Simulation summary

* WFeLaCaO$_{6}$ (space group P1): r2SCAN+U elastic constant C$_{11}$ 236 GPa, elastic constant C$_{12}$ 143 GPa, elastic constant C$_{13}$ 98.2 GPa, elastic constant C$_{22}$ 225 GPa, elastic constant C$_{23}$ 109 GPa, elastic constant C$_{33}$ 217 GPa
* BiGa$_{2}$P (space group I-42d): r2SCAN+rVV10 elastic constant C$_{11}$ 101 GPa, elastic constant C$_{12}$ 43.4 GPa, elastic constant C$_{13}$ 46.3 GPa, elastic constant C$_{33}$ 97.2 GPa, elastic constant C$_{44}$ 51.2 GPa, elastic constant C$_{66}$ 47.7 GPa
* V5Si (space group Cmmm): DFT (r2SCAN) elastic constant C$_{11}$ 256 GPa, elastic constant C$_{12}$ 139 GPa, elastic constant C$_{13}$ 156 GPa, elastic constant C$_{22}$ 277 GPa, elastic constant C$_{23}$ 135 GPa, elastic constant C$_{33}$ 258 GPa
* Ba$_{3}$Ge$_{2}$B$_{6}$O$_{16}$ (space group P-1): DFT (r2SCAN) elastic constant C$_{11}$ 180 GPa, elastic constant C$_{12}$ 48.7 GPa, elastic constant C$_{13}$ 43.7 GPa, elastic constant C$_{22}$ 115 GPa, elastic constant C$_{23}$ 43.5 GPa, elastic constant C$_{33}$ 168 GPa
* Th2O(PO4)2 (space group Cmce): DFT (r2SCAN) elastic constant C$_{44}$ 31.2 GPa, elastic constant C$_{55}$ 24.6 GPa, elastic constant C$_{66}$ 18.9 GPa
* AuRbH (space group Cmmm): r2SCAN+rVV10 elastic constant C$_{44}$ 17.8 GPa, elastic constant C$_{55}$ 2.8 GPa, elastic constant C$_{66}$ 2.2 GPa
* MnAsSe (space group Pmn21): DFT (r2SCAN) elastic constant C$_{44}$ 44.4 GPa, elastic constant C$_{55}$ 26.6 GPa, elastic constant C$_{66}$ 30.8 GPa
* AgMg$_{3}$Ca$_{2}$ (space group P6$_{3}$/mmc): DFT (r2SCAN) elastic constant C$_{11}$ 60.3 GPa, elastic constant C$_{12}$ 24.0 GPa, elastic constant C$_{13}$ 23.2 GPa, elastic constant C$_{33}$ 64.2 GPa, elastic constant C$_{44}$ 17.8 GPa
* Pd8Si2Bi (space group C2/m): DFT (r2SCAN) elastic constant C$_{44}$ 67.6 GPa, elastic constant C$_{55}$ 33.6 GPa, elastic constant C$_{66}$ 75.8 GPa, elastic constant C$_{15}$ -12.8 GPa, elastic constant C$_{25}$ 0.0 GPa, elastic constant C$_{35}$ -3.0 GPa
* Ca$_{3}$Si$_{8}$P$_{14}$ (space group P2$_{1}$/c): DFT (r2SCAN) elastic constant C$_{46}$ -8.1 GPa
* Y6AlS4 (space group Cmcm): DFT (r2SCAN) elastic constant C$_{44}$ 32.9 GPa, elastic constant C$_{55}$ 48.5 GPa, elastic constant C$_{66}$ 75.7 GPa
* C$_{26}$H$_{24}$N$_{2}$O$_{4}$ (space group P-1): r2SCAN+rVV10 elastic constant C$_{11}$ 20.0 GPa, elastic constant C$_{12}$ 9.7 GPa, elastic constant C$_{13}$ 7.8 GPa, elastic constant C$_{22}$ 40.8 GPa, elastic constant C$_{23}$ 12.2 GPa, elastic constant C$_{33}$ 14.6 GPa
* SrP$_{2}$TeO$_{8}$ (space group P2$_{1}$/c): DFT (r2SCAN) elastic constant C$_{46}$ 2.1 GPa
* In$_{4}$Pd$_{2}$MgSr (space group Amm2): DFT (r2SCAN) elastic constant C$_{44}$ 21.7 GPa, elastic constant C$_{55}$ 31.1 GPa, elastic constant C$_{66}$ 48.5 GPa
* Mg2Zr5O12 (space group P-1): DFT (r2SCAN) elastic constant C$_{44}$ 90.5 GPa, elastic constant C$_{55}$ 86.2 GPa, elastic constant C$_{66}$ 96.6 GPa, elastic constant C$_{14}$ -18.1 GPa, elastic constant C$_{15}$ -8.6 GPa, elastic constant C$_{16}$ 6.7 GPa
* NiFe$_{3}$V$_{12}$ (space group Pmmm): DFT (r2SCAN) elastic constant C$_{11}$ 370 GPa, elastic constant C$_{12}$ 80.1 GPa, elastic constant C$_{13}$ 82.3 GPa, elastic constant C$_{22}$ 369 GPa, elastic constant C$_{23}$ 80.0 GPa, elastic constant C$_{33}$ 366 GPa
* CoFe$_{5}$Ge$_{6}$ (space group P2/m): DFT (r2SCAN) elastic constant C$_{44}$ 61.5 GPa, elastic constant C$_{55}$ 83.5 GPa, elastic constant C$_{66}$ 58.7 GPa, elastic constant C$_{15}$ -4.5 GPa, elastic constant C$_{25}$ 1.2 GPa, elastic constant C$_{35}$ 12.9 GPa
* DyAsTe (space group Pnma): DFT (r2SCAN) elastic constant C$_{11}$ 127 GPa, elastic constant C$_{12}$ 54.2 GPa, elastic constant C$_{13}$ 37.8 GPa, elastic constant C$_{22}$ 131 GPa, elastic constant C$_{23}$ 37.3 GPa, elastic constant C$_{33}$ 121 GPa
* MgHgSe2 (space group R3m): r2SCAN+rVV10 elastic constant C$_{11}$ 77.5 GPa, elastic constant C$_{12}$ 43.0 GPa, elastic constant C$_{13}$ 36.4 GPa, elastic constant C$_{33}$ 76.7 GPa, elastic constant C$_{44}$ 12.6 GPa, elastic constant C$_{14}$ -6.7 GPa
* RhScMgO$_{4}$ (space group Imma): DFT (r2SCAN) elastic constant C$_{11}$ 295 GPa, elastic constant C$_{12}$ 115 GPa, elastic constant C$_{13}$ 126 GPa, elastic constant C$_{22}$ 291 GPa, elastic constant C$_{23}$ 146 GPa, elastic constant C$_{33}$ 183 GPa
* ZrSrSe$_{3}$ (space group Pnma): r2SCAN+rVV10 elastic constant C$_{11}$ 64.7 GPa, elastic constant C$_{12}$ 34.7 GPa, elastic constant C$_{13}$ 42.1 GPa, elastic constant C$_{22}$ 111 GPa, elastic constant C$_{23}$ 29.3 GPa, elastic constant C$_{33}$ 91.5 GPa
* Y$_{5}$CS$_{4}$ (space group I4/mmm): DFT (r2SCAN) elastic constant C$_{11}$ 186 GPa, elastic constant C$_{12}$ 83.2 GPa, elastic constant C$_{13}$ 38.2 GPa, elastic constant C$_{33}$ 193 GPa, elastic constant C$_{44}$ 44.8 GPa, elastic constant C$_{66}$ 109 GPa
* Cu$_{2}$AsS$_{4}$ (space group I-42m): DFT (r2SCAN) elastic constant C$_{11}$ 55.5 GPa, elastic constant C$_{12}$ 27.6 GPa, elastic constant C$_{13}$ 44.9 GPa, elastic constant C$_{33}$ 72.1 GPa, elastic constant C$_{44}$ 29.5 GPa, elastic constant C$_{66}$ 21.3 GPa
* NdCo2As2 (space group I4/mmm): DFT (r2SCAN) elastic constant C$_{11}$ 237 GPa, elastic constant C$_{12}$ 58.0 GPa, elastic constant C$_{13}$ 84.5 GPa, elastic constant C$_{33}$ 139 GPa, elastic constant C$_{44}$ 82.0 GPa, elastic constant C$_{66}$ 71.4 GPa